Calculated properties

PtPd4MgGe (P4/mmm) | GGA-PBEsol | unit cell volume (7 atoms): 108.3 Å³ | volume per atom: 15.48 Å³
In3AsSe3 (Cm) | HSEsol | unit cell volume: 405.4 Å³ | number of atoms in the cell: 14
MgScIrGe (F-43m) | WC | unit cell volume (Z = 4): 253.2 Å³ | volume per atom: 15.83 Å³
BC8 Ge | r²SCAN | unit cell volume: 337.8 Å³ | number of atoms in the cell: 16
magnesium tin zinc oxide (MgSnZnO3) (P4mm) | LDA | unit cell volume: 181.7 Å³ | number of formula units Z: 2 | volume per atom: 15.14 Å³
sodium gallium arsenide (NaGaAs) (C2/m) | r²SCAN | unit cell volume (12 atoms): 277.8 Å³
Sc4GeAlC2 (P-6m2) | PET-OMat-S (machine-learned potential) | unit cell volume: 138.8 Å³ | number of formula units Z: 1
cesium lithium gallium iodide (Cs2LiGaI6) (P4/mmm) | MACE-MPA-0 (machine-learned potential) | unit cell volume (10 atoms): 438.5 Å³